First-principles data

[r2SCAN+rVV10] C₁₂H₁₂AgN₃O₅ (P1̄, no. 2): E_f = -0.17 eV atom⁻¹
[GGA-PBEsol] Rh₃NiAl₆ (Amm2, no. 38): E_f = -0.78 eV atom⁻¹
[r2SCAN+rVV10] Cs3LaEr2Se6 (C2/m): E_f = -2.05 eV atom⁻¹
[r²SCAN] ZrRhGe (P-62m): E_f = -0.92 eV atom⁻¹
[rSCAN] Ge₃PbC₄ (P6̄m2, no. 187) (remark: doubtful: it includes the strain energy of another functional's geometry): E_f = 1.29 eV atom⁻¹
[r2SCAN+rVV10] spinel ZnGa₂O₄, NM calculation: E_f = -2.07 eV atom⁻¹
[GGA-PBEsol] MnCo₃Te₂Se₂ (Cmm2, no. 35): E_f = -0.14 eV atom⁻¹
[HSE06] Ba₄C₂N₄Br₂ICl (P1, no. 1): E_f = -1.57 eV atom⁻¹
[GGA-PBEsol] CrTaF₆ (Fm3̄m, no. 225): E_f = -2.62 eV atom⁻¹
[WC] MgTaPtAu (P4mm), 1 + 1 superlattice (remark: doubtful: it includes the strain energy of another functional's geometry): E_f = -0.52 eV atom⁻¹
[r²SCAN] Ba₂SrRe₂O₉ (R3̄m, no. 166): E_f = -2.52 eV atom⁻¹
[r2SCAN+rVV10] C8H16CdCl4N6O2 (P-1): E_f = -0.46 eV atom⁻¹